First-principles data

Task: estimate the HSE06 result for galenobismutite (Bi2PbS4).
Answer: unit cell volume (Z = 4) 733.6 Å³

Q: What does PET-OMat-S+D3(BJ) (machine-learned potential) give for C7H7BrN2S in P-1?
A: The unit cell volume is 415.0 Å³ and the number of formula units Z is 2.

Task: estimate the CHGNet 0.3.0 (machine-learned potential) result for BaSiO3 in R-3m.
Answer: unit cell volume (hexagonal axes) 551.3 Å³, number of formula units Z 9 and volume per atom 12.25 Å³

Q: What does PET-OMat-S (machine-learned potential) give for As3CdMgSbSn2 in Cm?
A: The unit cell volume is 490.4 Å³ and the number of formula units Z is 2.